Computed values

Hg8S6TeSe (No. 6) by PET-MAD-S 1.6 (machine-learned potential) => unit cell volume 442.0 Å³, number of formula units Z 1, volume per atom 27.62 Å³